Calculated properties

Ca4As2O(101) on top of magnesium antimonide (0001), coincidence cell 3 by r2SCAN+rVV10 -> work of separation W_sep 1.30 J m⁻², d_min (film–substrate) 2.61 Å, interfacial dipole shift -1.01 eV
MgAg(111) on top of LaRu2(111) by r2SCAN+rVV10 -> work of separation W_sep 2.22 J m⁻², d_min (film–substrate) 2.61 Å, contact potential difference V_CPD 0.649 eV
potassium fluoride (100) on top of barium iodide (001), coincidence cell 2 by r2SCAN+rVV10 -> work of separation W_sep 0.308 J m⁻², d_min (film–substrate) 2.50 Å, interfacial dipole shift -1.59 eV
Fm-3m MgO(100) on P-4m2 CdZnTe2(001) [zincblende (100)] by r2SCAN+rVV10 -> work of separation W_sep 0.417 J m⁻², d_min (film–substrate) 1.99 Å, interfacial dipole shift -1.15 eV